DFT results

orthorhombic LiCl·H₂O (Cmcm, No. 63), conduction-band electrons / HSE06 + SOC / absolute Seebeck coefficient S(T = 900 K) at doping level N = 1e+18 cm⁻³ -539 uV/K / absolute Seebeck coefficient S(T = 900 K) at doping level N = 1e+19 cm⁻³ -343 uV/K / absolute Seebeck coefficient S(T = 900 K) at doping level N = 1e+20 cm⁻³ -160 uV/K
monoclinic N₂NiSe₂ (C2/m, No. 12), conduction-band electrons / HSE06 + SOC / absolute Seebeck coefficient S(T = 900 K) at doping level N = 1e+18 cm⁻³ -53 uV/K / absolute Seebeck coefficient S(T = 900 K) at doping level N = 1e+19 cm⁻³ -80 uV/K / absolute Seebeck coefficient S(T = 900 K) at doping level N = 1e+20 cm⁻³ -261 uV/K / absolute Seebeck coefficient S(T = 900 K) at doping level N = 1e+21 cm⁻³ -201 uV/K
monoclinic yttrium orthotantalate (YTaO₄) (P2₁/c, No. 14), positive charge carriers (holes) / HSE06 + SOC / absolute Seebeck coefficient S(T = 900 K) at doping level N = 1e+18 cm⁻³ 868 uV/K / absolute Seebeck coefficient S(T = 900 K) at doping level N = 1e+19 cm⁻³ 670 uV/K / absolute Seebeck coefficient S(T = 900 K) at doping level N = 1e+20 cm⁻³ 472 uV/K / absolute Seebeck coefficient S(T = 900 K) at doping level N = 1e+21 cm⁻³ 276 uV/K
orthorhombic Se₄SnSr₃ (Pmm2, No. 25), conduction-band electrons / r2SCAN + SOC (remark: The undoped crystal's own electrons and holes change the coefficient by 10 μV/K or more up to 10¹⁸ per cm³ at 900 K, and the second set's often at heavier doping and lower temperature too. Those values hang on the gap, and on giving electrons and holes the same relaxation time. r2SCAN usually makes a gap too narrow. HSE06 gives these bands a gap of 0.98 eV) / absolute Seebeck coefficient S(T = 900 K) at doping level N = 1e+18 cm⁻³ -450 uV/K / absolute Seebeck coefficient S(T = 900 K) at doping level N = 1e+19 cm⁻³ -304 uV/K / absolute Seebeck coefficient S(T = 900 K) at doping level N = 1e+20 cm⁻³ -126 uV/K
elpasolite Rb2KGaF6 (Fm-3m), electrons / HSE06 + SOC / absolute Seebeck coefficient S(T = 900 K) at doping level N = 1e+18 cm⁻³ -548 uV/K / absolute Seebeck coefficient S(T = 900 K) at doping level N = 1e+19 cm⁻³ -351 uV/K / absolute Seebeck coefficient S(T = 900 K) at doping level N = 1e+20 cm⁻³ -166 uV/K
tetragonal Ba₃Ga₂O₆ (I4/mmm, No. 139), positive charge carriers (holes) / r2SCAN + SOC / absolute Seebeck coefficient S(T = 900 K) at doping level N = 1e+18 cm⁻³ 752 uV/K / absolute Seebeck coefficient S(T = 900 K) at doping level N = 1e+19 cm⁻³ 558 uV/K / absolute Seebeck coefficient S(T = 900 K) at doping level N = 1e+20 cm⁻³ 362 uV/K / absolute Seebeck coefficient S(T = 900 K) at doping level N = 1e+21 cm⁻³ 180 uV/K
rhombohedral perovskite lanthanum gallium oxide, positive charge carriers (holes) / r2SCAN + SOC / absolute Seebeck coefficient S(T = 900 K) at doping level N = 1e+18 cm⁻³ 870 uV/K / absolute Seebeck coefficient S(T = 900 K) at doping level N = 1e+19 cm⁻³ 672 uV/K / absolute Seebeck coefficient S(T = 900 K) at doping level N = 1e+20 cm⁻³ 474 uV/K / absolute Seebeck coefficient S(T = 900 K) at doping level N = 1e+21 cm⁻³ 277 uV/K
cubic B₃Ca₄LiN₆ (Im3̄m, No. 229), positive charge carriers (holes) / r2SCAN + SOC / absolute Seebeck coefficient S(T = 900 K) at doping level N = 1e+18 cm⁻³ 713 uV/K / absolute Seebeck coefficient S(T = 900 K) at doping level N = 1e+19 cm⁻³ 514 uV/K / absolute Seebeck coefficient S(T = 900 K) at doping level N = 1e+20 cm⁻³ 319 uV/K / absolute Seebeck coefficient S(T = 900 K) at doping level N = 1e+21 cm⁻³ 142 uV/K
MoAl3 (C2/m), electrons / HSE06 + SOC / absolute Seebeck coefficient S(T = 900 K) at doping level N = 1e+18 cm⁻³ -109 uV/K / absolute Seebeck coefficient S(T = 900 K) at doping level N = 1e+19 cm⁻³ -117 uV/K / absolute Seebeck coefficient S(T = 900 K) at doping level N = 1e+20 cm⁻³ -138 uV/K / absolute Seebeck coefficient S(T = 900 K) at doping level N = 1e+21 cm⁻³ -95 uV/K
Cs2AgBiCl6 double perovskite (Fm-3m), holes / r2SCAN + SOC / absolute Seebeck coefficient S(T = 900 K) at doping level N = 1e+18 cm⁻³ 665 uV/K / absolute Seebeck coefficient S(T = 900 K) at doping level N = 1e+19 cm⁻³ 466 uV/K / absolute Seebeck coefficient S(T = 900 K) at doping level N = 1e+20 cm⁻³ 270 uV/K / absolute Seebeck coefficient S(T = 900 K) at doping level N = 1e+21 cm⁻³ 82 uV/K
orthorhombic AgNbRb₂S₄ (Fddd, No. 70), positive charge carriers (holes) / HSE06 + SOC / absolute Seebeck coefficient S(T = 900 K) at doping level N = 1e+18 cm⁻³ 775 uV/K / absolute Seebeck coefficient S(T = 900 K) at doping level N = 1e+19 cm⁻³ 576 uV/K / absolute Seebeck coefficient S(T = 900 K) at doping level N = 1e+20 cm⁻³ 379 uV/K / absolute Seebeck coefficient S(T = 900 K) at doping level N = 1e+21 cm⁻³ 188 uV/K
hexagonal AgCuGa₂O₄ (P6̄m2, No. 187), conduction-band electrons / HSE06 + SOC / absolute Seebeck coefficient S(T = 900 K) at doping level N = 1e+18 cm⁻³ -542 uV/K / absolute Seebeck coefficient S(T = 900 K) at doping level N = 1e+19 cm⁻³ -345 uV/K / absolute Seebeck coefficient S(T = 900 K) at doping level N = 1e+20 cm⁻³ -161 uV/K
trigonal strontium magnesium tantalate (Sr₃MgTa₂O₉) (P3̄m1, No. 164), positive charge carriers (holes) / r2SCAN + SOC / absolute Seebeck coefficient S(T = 900 K) at doping level N = 1e+18 cm⁻³ 835 uV/K / absolute Seebeck coefficient S(T = 900 K) at doping level N = 1e+19 cm⁻³ 637 uV/K / absolute Seebeck coefficient S(T = 900 K) at doping level N = 1e+20 cm⁻³ 438 uV/K / absolute Seebeck coefficient S(T = 900 K) at doping level N = 1e+21 cm⁻³ 240 uV/K
NaLi3Si6 (Pnma), electrons / r2SCAN + SOC (remark: The undoped crystal's own electrons and holes change the coefficient by 10 μV/K or more up to 10¹⁸ per cm³ at 300 K, up to 10¹⁹ at 600 K and up to 10²⁰ at 900 K, and the second set's often at heavier doping and lower temperature too. Those values, of which some even have their sign reversed, hang on the gap, and on giving electrons and holes the same relaxation time. r2SCAN usually makes a gap too narrow. HSE06 gives these bands a gap of 0.47 eV) / absolute Seebeck coefficient S(T = 900 K) at doping level N = 1e+20 cm⁻³ -242 uV/K / absolute Seebeck coefficient S(T = 900 K) at doping level N = 1e+21 cm⁻³ -129 uV/K
tetragonal ordered BeTe₀.₆Se₀.₄ (I4̄m2, No. 119), positive charge carriers (holes) / r2SCAN + SOC / absolute Seebeck coefficient S(T = 900 K) at doping level N = 1e+18 cm⁻³ 602 uV/K / absolute Seebeck coefficient S(T = 900 K) at doping level N = 1e+19 cm⁻³ 407 uV/K / absolute Seebeck coefficient S(T = 900 K) at doping level N = 1e+20 cm⁻³ 230 uV/K / absolute Seebeck coefficient S(T = 900 K) at doping level N = 1e+21 cm⁻³ 93 uV/K
LiPF6 (R-3), holes / r2SCAN + SOC (remark: The holes are so heavy that they may hop rather than move in bands, which the calculation assumes) / absolute Seebeck coefficient S(T = 900 K) at doping level N = 1e+18 cm⁻³ 957 uV/K / absolute Seebeck coefficient S(T = 900 K) at doping level N = 1e+19 cm⁻³ 758 uV/K / absolute Seebeck coefficient S(T = 900 K) at doping level N = 1e+20 cm⁻³ 560 uV/K / absolute Seebeck coefficient S(T = 900 K) at doping level N = 1e+21 cm⁻³ 361 uV/K
monoclinic C₄H₈Cl₂GeO₂ (C2/c, No. 15), conduction-band electrons / HSE06 + SOC / absolute Seebeck coefficient S(T = 900 K) at doping level N = 1e+18 cm⁻³ -755 uV/K / absolute Seebeck coefficient S(T = 900 K) at doping level N = 1e+19 cm⁻³ -556 uV/K / absolute Seebeck coefficient S(T = 900 K) at doping level N = 1e+20 cm⁻³ -359 uV/K / absolute Seebeck coefficient S(T = 900 K) at doping level N = 1e+21 cm⁻³ -168 uV/K
cubic Ca₄Fe₃H₂₂Mg₄ (P4̄3m, No. 215), positive charge carriers (holes) / r2SCAN + SOC (remark: The holes are so heavy that they may hop rather than move in bands, which the calculation assumes) / absolute Seebeck coefficient S(T = 900 K) at doping level N = 1e+18 cm⁻³ 962 uV/K / absolute Seebeck coefficient S(T = 900 K) at doping level N = 1e+19 cm⁻³ 764 uV/K / absolute Seebeck coefficient S(T = 900 K) at doping level N = 1e+20 cm⁻³ 566 uV/K / absolute Seebeck coefficient S(T = 900 K) at doping level N = 1e+21 cm⁻³ 369 uV/K
tetragonal BeSe₂Zn (P4̄m2, No. 115), conduction-band electrons / HSE06 + SOC / absolute Seebeck coefficient S(T = 900 K) at doping level N = 1e+18 cm⁻³ -630 uV/K / absolute Seebeck coefficient S(T = 900 K) at doping level N = 1e+19 cm⁻³ -434 uV/K / absolute Seebeck coefficient S(T = 900 K) at doping level N = 1e+20 cm⁻³ -247 uV/K / absolute Seebeck coefficient S(T = 900 K) at doping level N = 1e+21 cm⁻³ -108 uV/K
hexagonal AuLa₃S₇Sn (P6₃, No. 173), positive charge carriers (holes) / r2SCAN + SOC / absolute Seebeck coefficient S(T = 900 K) at doping level N = 1e+18 cm⁻³ 730 uV/K / absolute Seebeck coefficient S(T = 900 K) at doping level N = 1e+19 cm⁻³ 532 uV/K / absolute Seebeck coefficient S(T = 900 K) at doping level N = 1e+20 cm⁻³ 336 uV/K / absolute Seebeck coefficient S(T = 900 K) at doping level N = 1e+21 cm⁻³ 153 uV/K
MoSeS (P-6m2), electrons / HSE06 + SOC / absolute Seebeck coefficient S(T = 900 K) at doping level N = 1e+18 cm⁻³ -501 uV/K / absolute Seebeck coefficient S(T = 900 K) at doping level N = 1e+19 cm⁻³ -421 uV/K / absolute Seebeck coefficient S(T = 900 K) at doping level N = 1e+20 cm⁻³ -226 uV/K / absolute Seebeck coefficient S(T = 900 K) at doping level N = 1e+21 cm⁻³ -71 uV/K
rhombohedral Ga₄HgP₄Se (R3m, No. 160), conduction-band electrons / r2SCAN + SOC / absolute Seebeck coefficient S(T = 900 K) at doping level N = 1e+18 cm⁻³ -596 uV/K / absolute Seebeck coefficient S(T = 900 K) at doping level N = 1e+19 cm⁻³ -408 uV/K / absolute Seebeck coefficient S(T = 900 K) at doping level N = 1e+20 cm⁻³ -250 uV/K / absolute Seebeck coefficient S(T = 900 K) at doping level N = 1e+21 cm⁻³ -117 uV/K
monoclinic MgO₈S₂Zn (P2₁/c, No. 14), conduction-band electrons / HSE06 + SOC / absolute Seebeck coefficient S(T = 900 K) at doping level N = 1e+18 cm⁻³ -559 uV/K / absolute Seebeck coefficient S(T = 900 K) at doping level N = 1e+19 cm⁻³ -362 uV/K / absolute Seebeck coefficient S(T = 900 K) at doping level N = 1e+20 cm⁻³ -177 uV/K
fluornatrocoulsellite (AlCaF₁₄Mg₃Na₃), positive charge carriers (holes) / HSE06 + SOC (remark: The holes are so heavy that they may hop rather than move in bands, which the calculation assumes) / absolute Seebeck coefficient S(T = 900 K) at doping level N = 1e+18 cm⁻³ 925 uV/K / absolute Seebeck coefficient S(T = 900 K) at doping level N = 1e+19 cm⁻³ 727 uV/K / absolute Seebeck coefficient S(T = 900 K) at doping level N = 1e+20 cm⁻³ 528 uV/K / absolute Seebeck coefficient S(T = 900 K) at doping level N = 1e+21 cm⁻³ 332 uV/K
monoclinic Ba₃P₃Sn (P2₁/c, No. 14), conduction-band electrons / HSE06 + SOC / absolute Seebeck coefficient S(T = 900 K) at doping level N = 1e+18 cm⁻³ -688 uV/K / absolute Seebeck coefficient S(T = 900 K) at doping level N = 1e+19 cm⁻³ -497 uV/K / absolute Seebeck coefficient S(T = 900 K) at doping level N = 1e+20 cm⁻³ -302 uV/K / absolute Seebeck coefficient S(T = 900 K) at doping level N = 1e+21 cm⁻³ -124 uV/K
tetragonal hafnium silicon telluride (HfSiTe) (P4/nmm, No. 129), conduction-band electrons / r2SCAN + SOC (remark: The undoped crystal's own electrons and holes change the coefficient by 10 μV/K or more up to 10²¹ per cm³ at 300 K, up to 10²¹ at 600 K and up to 10²¹ at 900 K, and the second set's often at heavier doping and lower temperature too. Those values hang on the overlap, and on giving electrons and holes the same relaxation time. r2SCAN can close a real gap. HSE06 gives these bands no gap) / absolute Seebeck coefficient S(T = 900 K) at doping level N = 1e+18 cm⁻³ -4 uV/K / absolute Seebeck coefficient S(T = 900 K) at doping level N = 1e+19 cm⁻³ -4 uV/K / absolute Seebeck coefficient S(T = 900 K) at doping level N = 1e+20 cm⁻³ -3 uV/K
MgC2 (P42/mnm), electrons / HSE06 + SOC / absolute Seebeck coefficient S(T = 900 K) at doping level N = 1e+18 cm⁻³ -545 uV/K / absolute Seebeck coefficient S(T = 900 K) at doping level N = 1e+19 cm⁻³ -348 uV/K / absolute Seebeck coefficient S(T = 900 K) at doping level N = 1e+20 cm⁻³ -164 uV/K
spinel MgS₄Y₂, positive charge carriers (holes) / HSE06 + SOC / absolute Seebeck coefficient S(T = 900 K) at doping level N = 1e+18 cm⁻³ 756 uV/K / absolute Seebeck coefficient S(T = 900 K) at doping level N = 1e+19 cm⁻³ 558 uV/K / absolute Seebeck coefficient S(T = 900 K) at doping level N = 1e+20 cm⁻³ 361 uV/K / absolute Seebeck coefficient S(T = 900 K) at doping level N = 1e+21 cm⁻³ 177 uV/K
monoclinic AuPSr₂ (P2₁/m, No. 11), conduction-band electrons / r2SCAN + SOC (remark: The undoped crystal's own electrons and holes change the coefficient by 10 μV/K or more up to 10¹⁸ per cm³ at 900 K, and the second set's often at heavier doping and lower temperature too. Those values hang on the gap, and on giving electrons and holes the same relaxation time. r2SCAN usually makes a gap too narrow. HSE06 gives these bands a gap of 1.18 eV) / absolute Seebeck coefficient S(T = 900 K) at doping level N = 1e+18 cm⁻³ -529 uV/K / absolute Seebeck coefficient S(T = 900 K) at doping level N = 1e+19 cm⁻³ -430 uV/K / absolute Seebeck coefficient S(T = 900 K) at doping level N = 1e+20 cm⁻³ -243 uV/K / absolute Seebeck coefficient S(T = 900 K) at doping level N = 1e+21 cm⁻³ -116 uV/K
orthorhombic dicalcium stannide (Ca₂Sn) (Pnma, No. 62), positive charge carriers (holes) / r2SCAN + SOC (remark: The undoped crystal's own electrons and holes change the coefficient by 10 μV/K or more up to 10¹⁹ per cm³ at 600 K and up to 10²⁰ at 900 K, and the second set's often at heavier doping and lower temperature too. Those values, of which some even have their sign reversed, hang on the gap, and on giving electrons and holes the same relaxation time. r2SCAN usually makes a gap too narrow. HSE06 gives these bands a gap of 0.37 eV) / absolute Seebeck coefficient S(T = 900 K) at doping level N = 1e+18 cm⁻³ -59 uV/K / absolute Seebeck coefficient S(T = 900 K) at doping level N = 1e+19 cm⁻³ 46 uV/K / absolute Seebeck coefficient S(T = 900 K) at doping level N = 1e+20 cm⁻³ 173 uV/K / absolute Seebeck coefficient S(T = 900 K) at doping level N = 1e+21 cm⁻³ 60 uV/K
monoclinic MoO₆Sr₃ (P2₁/c, No. 14), positive charge carriers (holes) / r2SCAN + SOC (remark: The holes are so heavy that they may hop rather than move in bands, which the calculation assumes) / absolute Seebeck coefficient S(T = 900 K) at doping level N = 1e+18 cm⁻³ 842 uV/K / absolute Seebeck coefficient S(T = 900 K) at doping level N = 1e+19 cm⁻³ 644 uV/K / absolute Seebeck coefficient S(T = 900 K) at doping level N = 1e+20 cm⁻³ 445 uV/K / absolute Seebeck coefficient S(T = 900 K) at doping level N = 1e+21 cm⁻³ 246 uV/K
rhombohedral AsPSnZn (R3m, No. 160), positive charge carriers (holes) / r2SCAN + SOC (remark: The undoped crystal's own electrons and holes change the coefficient by 10 μV/K or more up to 10¹⁹ per cm³ at 600 K and up to 10¹⁹ at 900 K, and the second set's often at heavier doping and lower temperature too. Those values, of which some even have their sign reversed, hang on the gap, and on giving electrons and holes the same relaxation time. r2SCAN usually makes a gap too narrow. HSE06 gives these bands a gap of 0.57 eV) / absolute Seebeck coefficient S(T = 900 K) at doping level N = 1e+18 cm⁻³ -112 uV/K / absolute Seebeck coefficient S(T = 900 K) at doping level N = 1e+19 cm⁻³ 76 uV/K / absolute Seebeck coefficient S(T = 900 K) at doping level N = 1e+20 cm⁻³ 231 uV/K / absolute Seebeck coefficient S(T = 900 K) at doping level N = 1e+21 cm⁻³ 86 uV/K